r2SCAN predicts that zinc selenate in Cmcm has an electronic permittivity of 3.35, an ionic permittivity of 6.80, a refractive index of 1.83, a birefringence of 0.060, a reflectance below the gap of 0.086 and an electronic polarisability of 7.63 Å³ per formula unit. HSE06 predicts that sodium metagermanate in Cmc21 has an electronic permittivity of 2.48, a refractive index of 1.57, a birefringence of 0.019, a reflectance below the gap of 0.050 and an electronic polarisability of 6.50 Å³ per formula unit. In experiments on it, the refractive index is 1.59 (orthorhombic, at 589 nm). r2SCAN predicts that CaRhF5 in C2/c (remark: has imaginary modes) has an electronic permittivity of 2.73, a refractive index of 1.65, a birefringence of 0.199, a reflectance below the gap of 0.061, an electronic polarisability of 9.04 Å³ per formula unit and a highest polar longitudinal frequency of 670 cm-1. HSE06 predicts that Sc2O(TeO3)2 in C2/c has an electronic permittivity of 3.76, a refractive index of 1.94, a birefringence of 0.063, a reflectance below the gap of 0.102 and an electronic polarisability of 19.2 Å³ per formula unit. r2SCAN predicts that BaNbF7 in P21/m has an electronic permittivity of 2.48, an ionic permittivity of 6.30, a refractive index of 1.57, a birefringence of 0.033, a reflectance below the gap of 0.050 and an electronic polarisability of 10.3 Å³ per formula unit. HSE06 gives Y3IrO7 in P21/m an electronic permittivity of 5.06, a refractive index of 2.25, a birefringence of 0.110, a reflectance below the gap of 0.148 and an electronic polarisability of 19.2 Å³ per formula unit. HSE06 predicts that barium metagermanate in P-62m has an electronic permittivity of 2.88, a refractive index of 1.70, a birefringence of 0.097, a reflectance below the gap of 0.067 and an electronic polarisability of 8.29 Å³ per formula unit. Measurements on BaGeO3 (hexagonal) find a refractive index of 1.678 (at 589 nm, least principal value). r²SCAN+U and HSE06 predicts that Y5W2O12 in C2/m (remark: has imaginary modes) has an electronic permittivity of 4.42, a refractive index of 2.10, a birefringence of 0.341, a reflectance below the gap of 0.126, an electronic polarisability of 32.0 Å³ per formula unit and a highest polar longitudinal frequency of 839 cm-1. HSE06 predicts that Ca2HoTaO6 in P21/c has an electronic permittivity of 3.85, a refractive index of 1.96, a birefringence of 0.021, a reflectance below the gap of 0.106 and an electronic polarisability of 15.1 Å³ per formula unit. HSE06 gives Ba2NbO3N in Cmcm an electronic permittivity of 5.38, a refractive index of 2.32, a birefringence of 0.463, a reflectance below the gap of 0.158 and an electronic polarisability of 16.2 Å³ per formula unit. HSE06 predicts that Ba2TiOF6 in Cc has an electronic permittivity of 2.63, a refractive index of 1.62, a birefringence of 0.135, a reflectance below the gap of 0.056 and an electronic polarisability of 12.9 Å³ per formula unit. r2SCAN gives La2NTeF in I-4m2 an electronic permittivity of 6.96, an ionic permittivity of 26.5, a refractive index of 2.64, a birefringence of 0.134, a reflectance below the gap of 0.203 and an electronic polarisability of 18.1 Å³ per formula unit. r2SCAN gives CuAuSe2S2 in P21/m an electronic permittivity of 14.8, an ionic permittivity of 1.44, a refractive index of 3.85, a birefringence of 1.185, a reflectance below the gap of 0.345 and an electronic polarisability of 24.7 Å³ per formula unit. r²SCAN+U and HSE06 gives CaU(PO4)2 in Pnma an electronic permittivity of 3.18, an ionic permittivity of 7.25, a refractive index of 1.78, a birefringence of 0.106, a reflectance below the gap of 0.079 and an electronic polarisability of 15.0 Å³ per formula unit. HSE06 predicts that CuAlTeS in Cc has an electronic permittivity of 6.83, a refractive index of 2.61, a birefringence of 0.019, a reflectance below the gap of 0.199 and an electronic polarisability of 14.2 Å³ per formula unit. r²SCANh predicts that CdGa12P12S in R3 has an electronic permittivity of 8.69, a lowest optical vibration at Γ of 74 cm⁻¹ and a highest vibration at Γ, with the longitudinal shift of 406 cm⁻¹.